{"compound": "Fr4ZnP2", "space_group": "R-3m, No. 166", "method": "DFT (PBEsol)", "energy of formation [eV/atom]": -0.3}
{"compound": "RbBe2PuF8", "space_group": "R32, No. 155", "method": "r2SCAN meta-GGA", "calculated least direct gap [eV]": 0.97, "calculated band gap with spin-orbit coupling [eV]": 0.54}
{"compound": "Sc2CrC3", "space_group": "Pbam, No. 55", "method": "r2SCAN meta-GGA", "bulk modulus [GPa]": 178}
{"compound": "La3InS6", "space_group": "Cmc21, No. 36", "method": "r2SCAN+rVV10 shifted to the HSE06 gap", "refractive index at 589 nm (along a)": 2.53, "refractive index at 589 nm (along b)": 2.50, "refractive index at 589 nm (along c)": 2.59}
{"compound": "DyPd2Sn", "space_group": "Fm-3m, No. 225", "system": "(100) facet, terminated by 2 Pd, with DySn beneath and, on the other side, DySn-terminated, with 2 Pd beneath", "method": "r2SCAN meta-GGA", "mean surface energy [J/m²]": 1.28, "mean tensile surface stress averaged over directions [N/m]": 1.5}
{"compound": "Hf4GaC3", "space_group": "P63/mmc, No. 194", "method": "r2SCAN meta-GGA", "plasma frequency [eV]": 3.43, "rms Fermi velocity [×10⁵ m/s]": 6.54, "resistivity times mean free path [×10⁻¹⁶ Ω m²]": 27.6, "lowest plasma frequency [eV]": 1.65, "highest plasma frequency [eV]": 4.04, "resistivity times mean free path along best axis [×10⁻¹⁶ Ω m²]": 20.1}
{"compound": "Au3Zn2In2", "space_group": "C2/m", "method": "r2SCAN meta-GGA", "quadrupole coupling size (In) [MHz]": 78.9, "highest NQR line (In) [MHz]": 12.3}
{"compound": "BiSbTe3", "space_group": "P2/m", "method": "r2SCAN+D3(BJ)", "shortest distance from Te to its first shell of neighbours [Å]": 2.985, "longest distance from Te to its first shell of neighbours [Å]": 3.225}